{"formula": "Mg2STe", "sg": "R3m", "xc": "DFT-r2SCAN", "unit cell volume (hexagonal axes) [Å³]": 333.1, "number of atoms in the cell": 12}
{"formula": "fluorite-type SiO2", "sg": "Fm-3m", "xc": "DFT (LDA)", "cell volume [Å³]": 93.23, "number of atoms in the cell": 12}
{"formula": "MgPb2ZnSe4", "sg": "P-42m", "xc": "DFT-r2SCAN", "unit cell volume (8 atoms) [Å³]": 250.8, "volume per atom [Å³]": 31.35}
{"formula": "Hf2VGa2", "sg": "P4/mbm", "xc": "DFT-r2SCAN", "unit cell volume (10 atoms) [Å³]": 178.4}
{"formula": "β-tin nitride", "xc": "DFT (LDA)", "volume of the unit cell (Z = 2) [Å³]": 222.2}
{"formula": "MgCu2SiSe3Te", "sg": "Cm, #8", "xc": "DFT-r2SCAN", "conventional cell volume (16 atoms) [Å³]": 372.5}
{"formula": "Co3Rh4Pt", "sg": "P6_3/mmc, #194", "xc": "DFT-r2SCAN", "unit-cell volume [Å³]": 210.6, "number of atoms in the cell": 16}
{"formula": "LaAg3Al2", "sg": "P6/mmm, #191", "xc": "PET-OMat-S (machine-learned potential)", "unit-cell volume (6 atoms) [Å³]": 123.2}